Calculated properties

SnMgLi2Se3S (Pc, monoclinic)
functional: r2SCAN meta-GGA
V/N: 24.9 Å³/atom

Sr2GaSn3 (Cm)
functional: r2SCAN meta-GGA
calculated band gap with SOC: 0.00 eV

MnFe3P4 (Pmm2)
functional: DFT (PBEsol)
softest optical mode frequency at q = 0 (negative if unstable): -169.3 1/cm

LaPN2 (C2/c, monoclinic), T = 300 K
functional: r2SCAN meta-GGA
κL: 4.9 W/(m K)
kL (no isotope scattering): 4.9 W/(m K)
κL at 100 nm grain size: 3.4 W/(m K)
lattice thermal diffusivity αL: 2.7 mm²/s
volumetric heat capacity at constant volume: 1.83 MJ/(m³ K)
Cv-weighted anharmonic phonon linewidth as % of frequency: 2.4